First-principles data

Q: What does HSE give for the point defect Si_{Zr} in ferroelectric orthorhombic O2Zr?
A: The ε(+4/+2) − Ev is 0.87 eV, the Ec − ε(+4/+2) is 4.63 eV, the ε(+2/0) − Ev is 1.23 eV, the Ec − ε(+2/0) is 4.28 eV, the ε(0/−1) − Ev is 4.88 eV and the Ec − ε(0/−1) is 0.62 eV.

Q: What does r2SCAN+rVV10 with HSE06 band edges give for the point defect Sn_{Sb} in wurtzite GaSb?
A: The ε(0/−1) − Ev is 0.02 eV and the Ec − ε(0/−1) is 0.72 eV.

Task: estimate the r2SCAN+rVV10 with HSE06 band edges result for the point defect Al_{Ge} in AgGeInTe4 (#82).
Answer: ε(0/−1) − Ev 0.03 eV and Ec − ε(0/−1) 1.32 eV

Q: What does r2SCAN with HSE06 band edges give for the point defect S_{i} in Cd3S4Zn (#215)?
A: The ε(+2/+1) − Ev is 0.05 eV, the Ec − ε(+2/+1) is 2.29 eV, the ε(+1/0) − Ev is 0.61 eV and the Ec − ε(+1/0) is 1.72 eV.

Q: What does HSE give for the point defect H_{i} in AlCa3P3 (#62)?
A: The ε(+1/−1) − Ev is 1.17 eV and the Ec − ε(+1/−1) is 0.39 eV.

Task: estimate the DD-RSH-CAM result for the point defect Sn_{In} in AlIn3P4 (#215).
Answer: ε(+1/0) − Ev 2.06 eV and Ec − ε(+1/0) 0.02 eV

Q: What does HSE give for the point defect Sb_{Ge} in GeS4Si (#82)?
A: The ε(+1/0) − Ev is 1.94 eV, the Ec − ε(+1/0) is 1.64 eV, the ε(0/−1) − Ev is 2.15 eV and the Ec − ε(0/−1) is 1.43 eV.

Task: estimate the HSE result for Mo on As's site in SrZr4(AsO4)6 (R-3).
Answer: ε(+1/−1) − Ev 4.18 eV and Ec − ε(+1/−1) 2.23 eV

Task: estimate the r2SCAN+rVV10 with HSE06 band edges result for Sb on S's site in CuSbS3 (R-3) (remark: further charges may be stable).
Answer: ε(+3/+2) − Ev 0.26 eV, Ec − ε(+3/+2) 0.61 eV, ε(+2/+1) − Ev 0.41 eV, Ec − ε(+2/+1) 0.46 eV, ε(+1/0) − Ev 0.77 eV and Ec − ε(+1/0) 0.10 eV

Task: estimate the r2SCAN+rVV10 with HSE06 band edges result for the point defect N_{S} in CsS4SiSm (#19) (Wyckoff position 4a (0.11, 0.25, 0.85)) (remark: 4f levels left out).
Answer: ε(+1/0) − Ev 0.94 eV, Ec − ε(+1/0) 2.88 eV, ε(0/−1) − Ev 1.21 eV and Ec − ε(0/−1) 2.61 eV

Task: estimate the r2SCAN with HSE06 band edges result for the point defect Cu_{i} in cubic Cu3N.
Answer: ε(+1/0) − Ev 0.85 eV and Ec − ε(+1/0) 0.02 eV

Q: What does r2SCAN with HSE06 band edges give for the point defect Li_{Mg} in MgO5Sn2 (#63) (remark: further charges may be stable)?
A: The ε(0/−1) − Ev is 1.61 eV and the Ec − ε(0/−1) is 1.99 eV.

Task: estimate the HSE result for the point defect Cr_{Hf} in GeHf3O8 (#215).
Answer: ε(+2/+1) − Ev 0.52 eV, Ec − ε(+2/+1) 5.58 eV, ε(+1/0) − Ev 1.20 eV, Ec − ε(+1/0) 4.91 eV, ε(0/−1) − Ev 1.79 eV and Ec − ε(0/−1) 4.32 eV

Q: What does r2SCAN with HSE06 band edges give for the point defect Vac_{C} in AlCOSc (#186) (remark: further charges may be stable)?
A: The ε(+2/+1) − Ev is 1.60 eV and the Ec − ε(+2/+1) is 0.57 eV.

Q: What does r2SCAN with HSE06 band edges give for the point defect Li_{Zn} in Al2GeN4Zn (#121) (remark: further charges may be stable)?
A: The ε(0/−1) − Ev is 0.95 eV and the Ec − ε(0/−1) is 3.28 eV.

Q: What does r2SCAN+rVV10 with HSE06 band edges give for the point defect Cl_{S} in P2Pd3S8 (#164) (Wyckoff position 2d (1/3, 2/3, 0.6)) (remark: further charges may be stable)?
A: The ε(+1/−1) − Ev is 1.90 eV and the Ec − ε(+1/−1) is 0.70 eV.